Within DFT-r2SCAN, Y₁₂Pd₆Al (No. 204) is found to have a net moment of 0.00 μB/atom.
Al₂Ge₅O₁₃ (No. 15) was studied in r²SCAN+rVV10, where its net moment equals 0.00 μB/atom.